DFT results

mBEEF run on Ga3NPSb (P3m1, #156) finished: volume of the conventional unit cell (6 atoms) = 119.4 Å³, volume per atom = 19.90 Å³
r²SCAN run on Au4SiGeO6 (P1, #1) finished: volume of the conventional unit cell (12 atoms) = 178.2 Å³, volume per atom = 14.85 Å³
r²SCAN run on FeRh5Ga4 (P4/mmm, #123) finished: volume of the conventional unit cell (10 atoms) = 134.8 Å³
GGA-PBEsol run on CaSc2ZrO6 (P21/c) finished: volume of the conventional unit cell (20 atoms) = 251.5 Å³
r²SCAN run on HfMoSi (P3m1) finished: volume of the conventional unit cell (Z = 1) = 53.24 Å³
r2SCAN+rVV10 run on Be2WO4N3F2 (Cmc21) finished: volume of the conventional unit cell (Z = 8) = 1305 Å³, volume per atom = 13.59 Å³
GGA-PBEsol run on In3Te2Se2 (C2/m, #12) finished: volume of the conventional unit cell (Z = 2) = 382.9 Å³
PET-MAD-S 1.6 (machine-learned potential) run on VPd2Au (R-3m, #166) finished: volume of the conventional unit cell (hexagonal axes) = 184.9 Å³, number of atoms in the cell = 12
GGA-PBE run on Mg3Ga (Pm-3m, #221) finished: volume of the conventional unit cell = 82.80 Å³, number of atoms in the cell = 4
r2SCAN+rVV10 run on InTeI (P6_3mc, #186) finished: volume of the conventional unit cell = 238.2 Å³, number of atoms in the cell = 6, volume per atom = 39.70 Å³
r²SCAN run on YAu3Al2 (Cmmm) finished: volume of the conventional unit cell = 225.4 Å³, number of formula units Z = 2
HSEsol run on Ga2PBi (I-42d) finished: volume of the conventional unit cell (Z = 4) = 394.6 Å³